Simulation summary

formula	symmetry	system	method	remark	result	experiment
Ag2In2SeS3	C2, monoclinic	(001) in-plane biaxial strain of +0.5%	GGA-PBEsol	without LO-TO splitting	highest phonon wavenumber at q = 0 (without LO–TO splitting) 306 cm⁻¹	-
Ba-Rh-Pd-Au compound Ba6RhPdAu	P-31c, trigonal	-	r²SCAN	-	barium 5d density of states at the Fermi energy per eV per barium atom 0.59; rhodium 4d density of states at the Fermi energy per eV per rhodium atom 0.12; palladium 4d density of states at the Fermi energy per eV per palladium atom 0.041; gold 5d density of states at the Fermi energy per eV per gold atom 0.015	-
Ta3Te4S2	P3m1, trigonal	-	r2SCAN+rVV10	-	number of electrons in occupied 5d states per Ta atom 4.0; band center ε_5d − EF of occupied Ta states -2.64 eV; number of electrons in occupied 5s states per Te atom 1.8; band center ε_5s − EF of occupied Te states -11.10 eV; number of electrons in occupied 5p states per Te atom 4.2; band center ε_5p − EF of occupied Te states -2.84 eV	-
InB2N2P	P3m1	-	r2SCAN+D3(BJ)	-	density of states within about 0.4 eV of the Fermi energy 0.189 states/eV per atom	-
Cs2BaCu3F12 (cesium barium copper fluoride)	C2/m, monoclinic	-	r²SCAN	-	mean atoms-in-molecules (AIM) charge on Cs 0.94 e; mean atoms-in-molecules (AIM) charge on Ba 1.74 e; mean atoms-in-molecules (AIM) charge on Cu 1.66 e; mean atoms-in-molecules (AIM) charge on F -0.72 e	-
InAlSb2	R3m	+1% biaxial strain in the (0001) plane	GGA-PBEsol	-	lowest Γ-point phonon frequency excluding acoustic modes (imaginary reported as negative) 39.56 cm⁻¹	-
HfZr2PbO8	I-42m	at 7.5 GPa	r²SCAN	without LO-TO splitting	highest phonon wavenumber at q = 0 (without LO–TO splitting) 704 cm⁻¹	-
WRuCo2	P4/mmm	-	GGA-PBEsol	-	density of states within about 0.4 eV of the Fermi energy 0.879 states/eV per atom	-
Sc-Co-Au-In compound Sc5Co2AuIn2	P4/mbm, tetragonal	-	r²SCAN	-	absolute value of the spin moment μS at the Co site (SOC included) 0.73 Bohr magnetons	-
inverse spinel Mg2SnO4	Imma, orthorhombic	Li_Mg, Wyckoff position 4e at (0, 0.25, 0.64)	DD-RSH-CAM	further charges may be stable	(0/-) defect level above the top of the valence band 2.41 eV; (0/-) defect level below the bottom of the conduction band 3.80 eV	-
Ti3SnO8 (titanium tin oxide)	P2, monoclinic	F_O (site 2 of 4), 1-in-32 replacement	r²SCAN	-	energy of substitution -0.23 eV	-
cubic quadruple perovskite LaMn7O12	-	(110) slab, 2 O termination above Mn4O2	r²SCAN	-	work function Φ 5.29 eV	-
Mn3FeCl8 (manganese iron chloride)	C2/m, monoclinic	-	r2SCAN+U+rVV10	-	E_form -1.53 eV/atom	-
InSnAsSe	P3m1, trigonal	-	r2SCAN+rVV10	-	volume 29.1 Å³/atom	-
ZrMo2SiC4	P3m1, trigonal	-	HSE	-	density of states within about 0.2 eV of the Fermi energy 0.243 states/eV per atom; shear modulus (VRH average) 80.89 GPa; Young's modulus E in the Hill approximation 214.9 GPa; elastic stiffness coefficient c11 365.2 GPa; elastic stiffness coefficient c12 213.7 GPa; elastic stiffness coefficient c13 106.8 GPa	-
KLa2NbO6 (potassium lanthanum niobium oxide)	C2/m, monoclinic	-	r2SCAN shifted to the HSE06 gap	-	refractive index at 589 nm at 29° to the c axis 1.98; refractive index along the b axis at 589 nm 2.01; refractive index at 589 nm for light polarized at 13° to a 2.01	-
Ag6GeO4(SO4)	I41/amd	S 2p core level, reference: 2H-TaS2, in space group 194	r²SCAN	-	binding energy with respect to EF 168.07 eV; core-level ΔEb 7.26 eV; initial-state contribution to the core-level shift 5.54 eV; screening contribution to the core-level shift 1.72 eV	-
UAsTe	P4/nmm, tetragonal	(001) in-plane biaxial strain of +3%	HISS	-	calculated band gap 0.00 eV	unstrained UAsTe (UGeTe type, I4/mmm): band gap = 0 eV (metallic, no gap)
strontium titanate (110) on top of CsHgF3(110)	-	-	r2SCAN+rVV10 with HSE06 band edges	-	barrier height for holes going from SrTiO3 to CsHgF3 0.61 eV; barrier height for electrons going from CsHgF3 to SrTiO3 1.61 eV	-
BaOs2P2 (barium osmium phosphide)	I4/mmm, tetragonal	-	r²SCAN	-	volumetric mass density 9.55 g/cm^3; decomposition energy (negative if stable) -132 meV atom⁻¹; E_coh 5.82 eV/atom; density of states at the Fermi energy 0.34 per eV per atom	-
V-Pd-Zn compound V2Pd6Zn	Fmmm, orthorhombic	-	r²SCAN	-	ρλ figure of merit along the worst transport axis 20.1 ×10⁻¹⁶ Ω m²	-
Cr3C2	Pnma	at 600 K	r²SCAN	metallic, and in good metals electrons carry most of the heat; the lattice part leaves out scattering by electrons, so may be too high	lattice thermal conductivity κL in the a direction 5.6 W m-1 K-1; phonon thermal conductivity along b 12 W m-1 K-1; κ_lat (c axis) 5.2 W m-1 K-1	-
BaNiPu2S4 (barium nickel plutonium sulfide)	Cmcm, orthorhombic	-	r²SCAN	-	bulk modulus B 68 GPa	-
non-crystalline N-Si (48 at.% Si, balance N, mass density 2.539 g cm⁻³)	-	-	r2SCAN+rVV10	a learned potential made the glass	pressure -5.9 GPa	-